Calculated properties

Formula & Symmetry & Functional & Remark & Highest zone-center phonon frequency [cm⁻¹] \\
\hline
NaLuSb2O6 & R3 & DFT (PBEsol) & without LO-TO splitting & 623 \\
Ga₃ZnGe₄ & Imm2 & PET-OMAD-S (machine-learned potential) & doubtful: it relaxed to a cell whose proportions differ from the given one's by over 8%; without LO-TO splitting & 176 \\